[DFT (PBEsol)] Li₂AcAlTeSe₂S (P1) (remark: doubtful): electron band mass = 0.56 m₀